DFT-PBEsol run on PbWF6 (R-3) finished: stiffness matrix element C33 = 24.42 GPa, stiffness matrix element C44 = 14.43 GPa, VRH Poisson's ratio = 0.207, polycrystalline longitudinal sound velocity = 1.452 km/s, polycrystalline transverse sound velocity = 0.883 km/s, Debye temperature derived from elastic moduli = 111.2 K
optB88-vdW run on fluorite EuF₂ finished: stiffness matrix element C33 = 117 GPa, stiffness matrix element C44 = 28.9 GPa, stiffness matrix element C66 = 28.9 GPa; vs measured: C44 31.7 GPa (fluorite, single crystal, 77 K, ultrasonic)
DFT-PBEsol run on ZrHf₃N₂S₂ (P3m1, No. 156) finished: stiffness matrix element C33 = 323.5 GPa, stiffness matrix element C44 = 146.7 GPa, VRH Poisson's ratio = 0.267, polycrystalline longitudinal sound velocity = 5.673 km/s, polycrystalline transverse sound velocity = 3.198 km/s, Debye temperature derived from elastic moduli = 438.0 K
DFT-PBEsol run on Li2InGaTe4 (I-4) finished: stiffness matrix element C33 = 39.99 GPa, stiffness matrix element C44 = 16.37 GPa, maximum zone-centre phonon frequency ω_max of the modelled cell = 334.3 cm^-1, VRH Poisson's ratio = 0.319, polycrystalline longitudinal sound velocity = 2.993 km/s, polycrystalline transverse sound velocity = 1.543 km/s
DFT (r2SCAN) run on MoHf₄ (R3̄m, No. 166) finished: stiffness matrix element C33 = 244.8 GPa, stiffness matrix element C44 = 43.05 GPa, VRH Poisson's ratio = 0.318, polycrystalline longitudinal sound velocity = 3.877 km/s, polycrystalline transverse sound velocity = 2.005 km/s, Debye temperature derived from elastic moduli = 243.8 K
PBEsol+D3(BJ)-ATM run on RbCsTe (P4/nmm, No. 129) finished: stiffness matrix element C33 = 20.82 GPa, stiffness matrix element C44 = 4.18 GPa, VRH Poisson's ratio = 0.352, polycrystalline longitudinal sound velocity = 2.288 km/s, polycrystalline transverse sound velocity = 1.093 km/s, Debye temperature derived from elastic moduli = 99.30 K
DFT-PBEsol run on AlNa₂F₆ (P3̄m1, No. 164), P = 15 GPa finished: stiffness matrix element C33 = 152.1 GPa, stiffness matrix element C44 = 29.63 GPa, VRH Poisson's ratio = 0.365, polycrystalline longitudinal sound velocity = 6.679 km/s, polycrystalline transverse sound velocity = 3.075 km/s, Debye temperature derived from elastic moduli = 490.8 K
PBE+D3 run on α-PbAlO₄B finished: stiffness matrix element C33 = 148 GPa, stiffness matrix element C44 = 86.7 GPa, stiffness matrix element C66 = 55.1 GPa